Simulation summary

the (001) Ni2Cs4Te5S surface in Pm, monoclinic was studied in HSE06, as a correction to r2SCAN+rVV10, where its surface ionisation potential at the HSE06 level equals 3.39 eV and its electron affinity χ of the lowest-energy surface calculated with HSE06 equals 1.91 eV.
Within HSE06, as a correction to r2SCAN+rVV10, the (010) surface of InAl2P3 in Cc is found to have a surface ionisation potential at the HSE06 level of 5.97 eV and an electron affinity χ of the lowest-energy surface calculated with HSE06 of 3.71 eV.